DFT results

Compound, Space group, Method, Remark, Result
YSc₂Ir₉, "R-3m, rhombohedral", r2SCAN, -, spectral extent of optical hyperbolicity 0.00 eV; interband ε_2 averaged over 800–2500 nm 65
TmAgS2, I41md, HSE06, 4f levels left out, computed band gap E_g 1.9 eV
AgInSnBr₆, "P4₂nm, tetragonal", r2SCAN+rVV10, -, principal EFG component V_zz at the Ag site 1.24 ×10²¹ V/m²; EFG asymmetry (Ag) 0.81; principal EFG component V_zz at the In site -1.19 ×10²¹ V/m²; EFG asymmetry (In) 0.71; magnitude of the In quadrupole coupling constant 22.3 MHz; highest-frequency In NQR line 3.55 MHz
Ni₄CuAl₃, "P4/mmm, tetragonal", r2SCAN, "metallic, and in good metals electrons carry most of the heat", "Wiedemann–Franz electronic thermal conductivity at room temperature 110 W/(m·K); θ_D 458 K; κ_ph,min 1.4 W/(m·K)"